According to r²SCAN+rVV10 with HSE06 band edges, a missing Sb atom in orthorhombic Sb$_2$Se$_3$ (site 4c at 0.03 0.25 0.17, in the growth that favours it most) (remark: further charges may be stable) has a formation energy ΔE$_f$ with the Fermi level at the center of the bandgap of 0.40 eV.

At the r²SCAN with HSE06 band edges level, a missing Ga atom in Rh2O3(II)-type Ga$_2$O$_3$ (in the growth that favours it most) (remark: further charges may be stable) shows an energy of formation for net charge +1 with the electron chemical potential at the VBM of 3.54 eV, an energy of formation for net charge 0 with the electron chemical potential at the VBM of 5.53 eV, an energy of formation for net charge -1 with the electron chemical potential at the VBM of 7.30 eV, an energy of formation for net charge -2 with the electron chemical potential at the VBM of 9.14 eV and an energy of formation for net charge -3 with the electron chemical potential at the VBM of 11.52 eV.

At the r2SCAN level, UPt$_2$Si$_2$ (P4/nmm) shows a magnetization M of 0.0 μB per atom.

At the r2SCAN level, Sc$_2$S$_3$ (Fddd) shows a per-axis rms displacement of Sc atoms from equilibrium at 0 K of 0.047 Å and a per-axis rms displacement of S atoms from equilibrium at 0 K of 0.050 Å.

At the r2SCAN level, RuZn7 (Fm-3m) shows a plasma energy of 5.04 eV, a r.m.s. Fermi speed of 5.42 ×10⁵ m/s, an interconnect figure of merit ρλ of 11.8 ×10⁻¹⁶ Ω m² and a transport spin polarisation of 12 %.

At the r2SCAN level, Ra$_2$AlH$_7$ (C2/c) shows an energy above the convex hull of 0.0 meV atom⁻¹, a crystal binding energy relative to isolated atoms of 2.76 eV per atom, a volumetric mass density of 5.26 g/cm3 and a formation energy E$_f$ calculated with spin–orbit coupling (SOC) of -0.476 eV per atom.

At the r2SCAN level, BaY$_2$Zn$_3$ (P4/mmm) shows a single-crystal elastic constant C11 of 69.2 GPa, a single-crystal elastic constant C12 of 32.1 GPa, a single-crystal elastic constant C13 of 35.1 GPa, a single-crystal elastic constant C33 of 73.7 GPa, a single-crystal elastic constant C44 of 28.9 GPa and a single-crystal elastic constant C66 of 39.9 GPa.

According to r²SCAN+rVV10, Cs$_2$YCuI$_6$ (C2/m) has an EFG tensor eigenvalue V$_{zz}$ for Cu of -4.53 ×10²¹ V/m², a Cu-site field-gradient asymmetry parameter of 0.46, a magnitude of the Cu quadrupole coupling constant of 24.1 MHz and a highest ν$_{NQR}$(Cu) of 12.5 MHz.

According to r2SCAN, Ag$_8$VS$_6$ (Pmn2$_1$) has an electronic DOS at the Fermi energy of 0.11 per eV per atom.

At the HISS level, a (100) slab of ordered In$_{0.5}$Ga$_{0.5}$S (C2/c) (11.7 Å film) shows a surface ionization potential (IP) of 5.5 eV.

At the r²SCAN+U level, Li$_3$NiOF$_3$ (P4/mmm) shows an enthalpy of formation of -2.6 eV per atom.

At the r2SCAN level, YbCu$_2$ (Imma) shows a bandwidth of hyperbolic dispersion of 0.00 eV and an average interband dielectric loss factor ε″ over the 800–2500 nm band of 50.

At the DD-r²SCANH with spin-orbit coupling level, chalcopyrite BeSnAs2 (I-42d) shows an E$_g$^dir − E$_g$ (DD-r2SCANH) of 0.23 eV.

According to r2SCAN, MoPt$_2$GeSi$_2$ (Pmc2$_1$) has a single-crystal elastic constant C44 of 72.1 GPa, a single-crystal elastic constant C55 of 103 GPa and a single-crystal elastic constant C66 of 121 GPa.

According to PBEsol, BaV$_2$As$_2$O$_{11}$ (R$\bar{3}$m) has a min. optical phonon freq. at Γ (imag. as negative) of -498.4 cm-1.

At the HSE06 level, a native P interstitial in ordered InAs$_{0.75}$P$_{0.25}$ (P$\bar{4}$3m) shows a donor level (0/+) above E$_v$ of 0.65 eV and a donor level (0/+) below E$_c$ of 0.00 eV.